r2SCAN meta-GGA predicts that MgZrAu in P6_3/mmc has an absorption cross section per unit volume of a small sphere in water from 400 to 700 nm of 15 μm²/μm³ and an absorption cross section per unit volume of a small sphere in water from 700 to 1350 nm of 7.2 μm²/μm³.
r2SCAN meta-GGA predicts that Ru4InSb12 in Im-3 has an absorption cross section per unit volume of a small sphere in water from 400 to 700 nm of 6.2 μm²/μm³ and an absorption cross section per unit volume of a small sphere in water from 700 to 1350 nm of 4.5 μm²/μm³.
r2SCAN meta-GGA gives TiAgZn4 in P4/mmm an absorption cross section per unit volume of a small sphere in water from 400 to 700 nm of 11 μm²/μm³ and an absorption cross section per unit volume of a small sphere in water from 700 to 1350 nm of 5.1 μm²/μm³.
r2SCAN meta-GGA predicts that Zr8C3Sb2N3 in P-3m1 has an absorption cross section per unit volume of a small sphere in water from 400 to 700 nm of 21 μm²/μm³ and an absorption cross section per unit volume of a small sphere in water from 700 to 1350 nm of 4.5 μm²/μm³.